{"compound": "TiAuIn2", "space_group": "P4/mmm, #123", "method": "BLYP", "unit-cell volume (Z = 1) [Å³]": 83.66}
{"compound": "TiW3N6", "space_group": "P63/mcm", "method": "r2SCAN meta-GGA", "volume of the unit cell (Z = 2) [Å³]": 221.6}